Calculations on electrons in orthorhombic ZrGeTe3Se [Cmc21] with HSE06+SOC yield a peak τ-scaled power factor σS²/τ at 300 K of 7.4 ×10¹⁰ W/(m K² s), a peak τ-scaled power factor σS²/τ at 600 K of 18 ×10¹⁰ W/(m K² s) and a peak τ-scaled power factor σS²/τ at 900 K of 24 ×10¹⁰ W/(m K² s). With HSE06+SOC, we obtain for electrons in rhombohedral CoAuS2 [R-3m] a maximum PF/τ at 300 K with a Seebeck coefficient of at least 100 μV/K in magnitude of 24 ×10¹⁰ W/(m K² s).